| formula | symmetry | method | CBM effective mass [m₀] |
|---|---|---|---|
| AsSCl | #156 | HSE06+D3(BJ) | 0.45 |